r²SCAN+rVV10 predicts that Mo3ReSb4O4F36 (space group P1) has a shear modulus of 10 GPa and a Young's modulus of 26 GPa.
r²SCAN gives PtSnSb (space group P2/m) a shear modulus of 35.8 GPa, a Young's modulus of 96.0 GPa, a Poisson's coefficient ν of 0.34, a crystallographic density Dx of 10.2 g/cm^3, a bulk modulus B of 98.6 GPa and a universal anisotropy of 1.4.
r²SCAN predicts that AgRh5S8 (space group #216) has a shear modulus of 27.7 GPa, a Young's modulus of 77.0 GPa, a Poisson's coefficient ν of 0.39, a crystallographic density Dx of 5.88 g/cm^3, a bulk modulus B of 117 GPa and a universal anisotropy of 0.00.
r²SCAN gives La2CoPt3As4 (space group #115) a shear modulus of 49.8 GPa, a Young's modulus of 132 GPa, a Poisson's coefficient ν of 0.33, a crystallographic density Dx of 10.5 g/cm^3, a bulk modulus B of 127 GPa and a universal anisotropy of 0.14.
r²SCAN gives Ti3Co2Rh (space group P4/mmm) a shear modulus of 76.8 GPa, a Young's modulus of 201 GPa, a Poisson's coefficient ν of 0.31, a crystallographic density Dx of 7.29 g/cm^3, a bulk modulus B of 177 GPa and a universal anisotropy of 0.08.
r²SCAN gives CaGeN (space group P4/nmm) a shear modulus of 56.7 GPa, a Young's modulus of 140 GPa, a Poisson's coefficient ν of 0.24, a crystallographic density Dx of 4.42 g/cm^3, a bulk modulus B of 85.7 GPa and a universal anisotropy of 0.77.
r²SCAN gives CaLaSn (space group I4/mmm) a shear modulus of 30.6 GPa, a Young's modulus of 74.5 GPa, a Poisson's coefficient ν of 0.22, a crystallographic density Dx of 4.93 g/cm^3, a bulk modulus B of 43.9 GPa and a universal anisotropy of 0.40.
r²SCAN gives Ba2MgSn3 (space group #8) a shear modulus of 21.9 GPa, a Young's modulus of 53.3 GPa, a Poisson's coefficient ν of 0.22, a crystallographic density Dx of 5.12 g/cm^3, a bulk modulus B of 29.3 GPa and a universal anisotropy of 0.60.
r²SCAN+U predicts that Mg2CrTa2O8 (space group #2) has a shear modulus of 62.1 GPa, a Young's modulus of 160 GPa, a Poisson's coefficient ν of 0.29, a crystallographic density Dx of 6.62 g/cm^3, a bulk modulus B of 117 GPa and a universal anisotropy of 0.86.
r²SCAN+U predicts that CaCoTeO6 (space group #5) has a shear modulus of 60.4 GPa, a Young's modulus of 155 GPa, a Poisson's coefficient ν of 0.28, a crystallographic density Dx of 4.87 g/cm^3, a bulk modulus B of 108 GPa and a universal anisotropy of 0.83.
r²SCAN gives La4RhGa3 (space group #25) a shear modulus of 18.4 GPa, a Young's modulus of 49.8 GPa, a Poisson's coefficient ν of 0.35, a crystallographic density Dx of 6.75 g/cm^3, a bulk modulus B of 56.0 GPa and a universal anisotropy of 0.52.
r²SCAN predicts that AlZr4Se8 (space group #216) has a shear modulus of 27.3 GPa, a Young's modulus of 71.3 GPa, a Poisson's coefficient ν of 0.31, a crystallographic density Dx of 5.33 g/cm^3, a bulk modulus B of 61.0 GPa and a universal anisotropy of 0.02.